Simulation summary

At the r2SCAN + spin-orbit coupling level, electrons in the conduction band of hexagonal BaCdGe (P63/mmc) (remark: The undoped crystal's own electrons and holes change the coefficient by 10 μV/K or more up to 10²⁰ per cm³ at 300 K, up to 10²¹ at 600 K and up to 10²¹ at 900 K, and the second set's often at heavier doping and lower temperature too. Those values hang on the overlap, and on giving electrons and holes the same relaxation time. r2SCAN can close a real gap. HSE06 gives these bands no gap) shows a thermopower at 900 K for a doping level of 1e+20 cm⁻³ of -19 μV K⁻¹ and a thermopower at 900 K for a doping level of 1e+21 cm⁻³ of -88 μV K⁻¹.

At the r2SCAN+rVV10 level, Na2PuBr6 (Pnnm) shows a nearest-neighbour bond length d(Pu–Br) of 2.76 Å and a nearest-neighbour bond length d(Na–Br) of 2.90 Å.

At the PBEsol level, tetragonal InGaSb2 (P-4m2) ([110]–[001] shear strain: +1.8%) shows a lowest optical phonon frequency at Γ (imaginary shown as negative) of 34.27 cm-1.

According to r2SCAN+rVV10 with HSE06 band edges, a Se monovacancy in monoclinic GeSiSe3 (C2/m) (4i, frac. coords. 0.31 0 0.12, growth conditions minimizing the defect's E_form) (remark: further charges may be stable; From another starting structure this defect rearranged the whole cell, so a lower form exists, its energies are upper limits, and its levels may be wrong) has a defect formation energy E^f for a mid-gap Fermi level of 0.69 eV.

At the r2SCAN level, tetragonal BaAg2CrS4 (I-42m) shows an E_form of -0.95 eV per atom.

According to HSE06, orthorhombic CsK2AgBr4 (Cmcm) has a computed minimum direct band gap of 4.32 eV and a computed band-gap energy (incl. SOC) of 4.25 eV.

At the r2SCAN level, trigonal Y2Pd4AlSn (P-3m1) shows an interband part of Im ε(ω) at a photon energy of 3 eV of 8.9 and an interband part of Im ε(ω) at a photon energy of 5 eV of 7.7.

According to r2SCAN, the (110) facet of orthorhombic Cu5As2 (Ibam) (terminated by Cu over As) has a direction-averaged surface stress (tensile positive) of 2.9 N/m.

At the r2SCAN with HSE06 band edges level, Ba incorporated on the Cs sublattice in trigonal CsNO2 (cesium nitrite) (P3121) (at the chemical potentials of the host's decomposition phases) (remark: further charges may be stable) shows a defect formation energy E^f for a mid-gap Fermi level of 1.12 eV.

At the HSEsol level, orthorhombic Ag2SiTe2Se (Cmc21) shows a static dielectric constant of 10.7.

According to r2SCAN+U, monoclinic NiVO4 (C2/m) (T = 600 K) has a cubic-to-harmonic force ratio in percent at classical thermal displacements of 21, a 100 × τ_4ph⁻¹/τ_total⁻¹ for heat-carrying modes of 14 and an off-diagonal contribution to lattice thermal conductivity in percent of 14.

According to r2SCAN, monoclinic Cr2TiS4 (C2/m) has a computed band gap Eg of 0.00 eV.

According to r2SCAN+U, the (10-11) facet of O3-potassium chromite (terminated by a half layer of K over O) (remark: The ionisation energy lies outside the usual range, so it may be wrong) has an outward relaxation of surface K atoms relative to the slab center of 0.79 Å.

According to r2SCAN + spin-orbit coupling, holes in Rb2KRhF6 (Fm-3m) (remark: The holes are so heavy that they may hop rather than move in bands, which the calculation assumes) has a thermopower at 900 K for a doping level of 1e+18 cm⁻³ of 862 μV K⁻¹, a thermopower at 900 K for a doping level of 1e+19 cm⁻³ of 664 μV K⁻¹, a thermopower at 900 K for a doping level of 1e+20 cm⁻³ of 465 μV K⁻¹ and a thermopower at 900 K for a doping level of 1e+21 cm⁻³ of 266 μV K⁻¹.

According to HSE06, Zr incorporated on the Hf sublattice next to a F interstitial in baddeleyite-type hafnium oxide (remark: Zr_Hf–F_i can rearrange into a lower defect; shallow levels aren't counted) has a minimum stable charge of -1 e.

At the r2SCANh level, cubic CaCu3O4 (Pm-3n) shows a V/N of 10.6 Å³/atom.